LaLiSe₂ (I4₁/amd, No. 141); r²SCAN+rVV10; cell volume: 421.0 Å³; number of formula units Z: 4; volume per atom: 26.31 Å³
Ag₄Pd₃Pt (C222, No. 21); HISS; conventional cell volume: 259.5 Å³; number of atoms in the cell: 16
CoMn₂O₃ (Immm, No. 71); PBEsol; unit cell volume (Z = 2): 116.6 Å³; volume per atom: 9.718 Å³
Bi₃La₄SbY₄ (I4mm, No. 107); PBEsol; conventional cell volume: 745.6 Å³; number of atoms in the cell: 24
BBe₂F₂O₃Rb (R32, No. 155); r²SCAN; cell volume (hexagonal axes, 27 atoms): 337.3 Å³; volume per atom: 12.49 Å³
Mg₅NdNi (Cmcm, No. 63); r²SCAN; unit cell volume: 609.8 Å³; number of formula units Z: 4; volume per atom: 21.78 Å³
O₄SbW (Pnc2, No. 30); r²SCAN (remark: doubtful: two programs disagree under PBEsol); unit-cell volume (Z = 2): 182.5 Å³
DyLiSe₂ (R3̄m, No. 166); r²SCAN; unit cell volume (hexagonal axes): 277.1 Å³; number of formula units Z: 3